DFT results

InTe in Fm-3m by WC → density of states within about 0.2 eV of the Fermi level 0.487 states/eV per atom, mean Fermi velocity 9.630 10⁵ m/s
Sn$_5$Co$_4$ in P-4c2, no. 116 by r2SCAN → formation energy 0.18 eV/atom
AlAuTe$_2$ in Ibam, no. 72 by HSE06 + spin-orbit coupling → undoped conductivity over relaxation time (900 K) 0.00075 ×10¹⁸ per Ω m s
Ruddlesden–Popper Sr3Ti2O7 in I4/mmm, Mo substituting for Sr (12-fold site), 8.33% Mo by HSE06 (remark: doubtful: two programs disagree under PBEsol) → largest spin moment on one atom 2.795 μB
delafossite AlCuO$_2$ in R-3m, no. 166, $\mathrm{Al_{Cu}}$ by HSE06 → transition level above valence band (+2/+1) 0.86 eV, transition level below conduction band (+2/+1) 2.63 eV, transition level above valence band (+1/0) 1.65 eV, transition level below conduction band (+1/0) 1.83 eV, transition level above valence band (0/-1) 2.97 eV, transition level below conduction band (0/-1) 0.52 eV
CdI2-type SnSe$_2$ by HSE06 → calculated band gap 1.30 eV [measured: band gap = 1.0 eV (n-type)]
CuBO$_2$ in I-42d, no. 122, $\mathrm{Mg_{Cu}}$, in the growth that favours it most by r2SCAN with HSE06 band edges → formation energy with Fermi level in mid gap 1.28 eV
NiCuYGe$_2$ in I-4m2, no. 119 by r2SCAN → resistivity at 300 K 12.7 μΩ cm